First-principles data

Within DFT-HSE06, the monoclinic Mg$_{2}$Cd$_{2}$TeSe$_{3}$ (001) surface in C2, monoclinic (top layer half a plane of Cd, then Se, from the bulk band edges) is found to have a valence band maximum below the vacuum level of 6.7 eV.

Within r²SCAN+rVV10, the (10-1) surface of Na2CaP2S6·8H2O in C2/c (ending in 4 H over S, from the bulk band edges) is found to have a valence band maximum below the vacuum level of 5.7 eV.

The (10-11) surface of rhombohedral SbI3 in R-3 (ending in I over I and Sb, from the bulk band edges) was studied in DFT-HSE06, where its valence band maximum below the vacuum level equals 6.4 eV.

Within DFT-HSE06, the (20$\bar{1}$) surface of monoclinic chromous bromide (CrBr$_{2}$) in C2/m, monoclinic (top layer Br, then Cr, from the bulk band edges) is found to have a valence band maximum below the vacuum level of 6.5 eV.